| formula | space group | functional | result | measured |
|---|---|---|---|---|
| NaYbIrH6 | F-43m | r2SCAN meta-GGA | energy above the convex hull 0.0 meV atom⁻¹; cohesive energy 3.32 eV per atom; density 7.23 g/cm^3; spin-orbit-corrected formation energy per atom -0.624 eV per atom | - |
| U3Co7B2 | P63/mmc | r2SCAN meta-GGA | energy above the convex hull 0.0 meV atom⁻¹; cohesive energy 5.40 eV per atom; density 12.96 g/cm^3; spin-orbit-corrected formation energy per atom -0.282 eV per atom | density = 12.73 g/cm³ (Dy3Ni7B2 type, X-ray diffraction) |
| lutetium phosphate | I41/a | r2SCAN meta-GGA | energy above the convex hull 78 meV atom⁻¹; cohesive energy 6.36 eV per atom; density 7.18 g/cm^3 | LuPO4 (I41/amd): density = 6.5 g/cm³ (single crystal, Ce-activated) |
| K4MgZnSn2 | C2/m | r2SCAN meta-GGA | energy above the convex hull 0.0 meV atom⁻¹; cohesive energy 1.89 eV per atom; density 2.71 g/cm^3; spin-orbit-corrected formation energy per atom -0.252 eV per atom | - |
| BiAuS2 | P1 | r²SCAN+rVV10 | energy above the convex hull 118 meV atom⁻¹; cohesive energy 3.32 eV per atom; density 7.25 g/cm^3; spin-orbit-corrected formation energy per atom -0.104 eV per atom | - |
| Tl2UTe2O8 | P-1 | r2SCAN meta-GGA | energy above the convex hull 0.0 meV atom⁻¹; cohesive energy 4.59 eV per atom; density 7.02 g/cm^3; spin-orbit-corrected formation energy per atom -1.724 eV per atom | - |
| matlockite-type calcium fluorobromide | - | r²SCAN+rVV10 | energy above the convex hull 0.0 meV atom⁻¹; cohesive energy 4.86 eV per atom; density 3.89 g/cm^3 | - |
| CaAg2GeBr6 | C2/c | r²SCAN+rVV10 | energy above the convex hull 31 meV atom⁻¹; cohesive energy 3.15 eV per atom; density 4.60 g/cm^3 | - |
| ZrP2Se7 | Fddd | r²SCAN+rVV10 | energy above the convex hull 5 meV atom⁻¹; cohesive energy 3.73 eV per atom; density 4.26 g/cm^3 | - |
| TlV3O6(SeO3)2 | P63 | r²SCAN+rVV10 | energy above the convex hull 0.0 meV atom⁻¹; cohesive energy 5.01 eV per atom; density 4.82 g/cm^3; spin-orbit-corrected formation energy per atom -1.844 eV per atom | - |
| C36H20F8N4O8 | P-1 | r²SCAN+rVV10 | energy above the convex hull 308 meV atom⁻¹; cohesive energy 5.32 eV per atom; density 1.77 g/cm^3 | - |
| C13H16O4 | P21 | r²SCAN+rVV10 | energy above the convex hull 209 meV atom⁻¹; cohesive energy 4.77 eV per atom; density 1.39 g/cm^3 | - |
| BaSr2As2 | P-3m1 | r²SCAN+rVV10 | energy above the convex hull 2 meV atom⁻¹; cohesive energy 3.80 eV per atom; density 4.28 g/cm^3 | - |
| LiScTeSe | P3m1 | r²SCAN+rVV10 | energy above the convex hull 63 meV atom⁻¹; cohesive energy 4.31 eV per atom; density 4.25 g/cm^3; spin-orbit-corrected formation energy per atom -1.548 eV per atom | - |
| BaPd2Te4 | P21/m | r²SCAN+rVV10 | energy above the convex hull 81 meV atom⁻¹; cohesive energy 3.80 eV per atom; density 6.62 g/cm^3; spin-orbit-corrected formation energy per atom -0.770 eV per atom | - |
| Cu2Mg3(PO4)3 | C2/c | r2SCAN meta-GGA | energy above the convex hull 0.0 meV atom⁻¹; cohesive energy 5.27 eV per atom; density 3.71 g/cm^3 | - |